DFT results

VRu2O6 in P-42_1m, no. 113 by r²SCAN+U => ΔH_f -1.67 eV/atom
Zr2B in C2/m by DFT-r2SCAN => ΔH_f -0.47 eV/atom
NdFe4B4 in P42/n by DFT-r2SCAN => ΔH_f -0.30 eV/atom
Ga4Pd3MgCa2 in P-4m2, no. 115 by DFT-r2SCAN => ΔH_f -0.64 eV/atom
Li2PbUSe4 in P2/m by DFT-r2SCAN => ΔH_f -1.29 eV/atom
Ta3CN2 in Ima2, no. 46 by DFT-PBEsol => ΔH_f -1.01 eV/atom
AlMn3LaN4 in P4/mmm, no. 123 by DFT-r2SCAN => ΔH_f -0.71 eV/atom
Li6NBr3 in P21/c by DFT-r2SCAN => ΔH_f -1.23 eV/atom
Sn4SeTe3 in Pmmm, no. 47 by BLYP (remark: doubtful: it includes the strain energy of another functional's geometry) => ΔH_f -0.23 eV/atom
Ti2MgN in C2/m, no. 12 by RPA@r²SCAN => ΔH_f -0.90 eV/atom
Nb2Al3Gd4TlO16 in P2_1/c, no. 14 by r²SCAN+rVV10 => ΔH_f -3.34 eV/atom
Ag24S8ClF7 in R3, no. 146 by DFT-r2SCAN => ΔH_f -0.52 eV/atom
C13H15CdI2N5 in P-1, no. 2 by r²SCAN+rVV10 => ΔH_f -0.08 eV/atom
SnMgSrSe4 in Fdd2, no. 43 by HSE06, corrected for spin-orbit coupling => ΔH_f -1.24 eV/atom
RhHg7Mg8Se8S8 in R3m, no. 160 by r²SCAN+rVV10 => ΔH_f -0.84 eV/atom
HgCd3TeSe3 in R3m by MACE-MPA-0 (machine-learned potential) => ΔH_f -0.49 eV/atom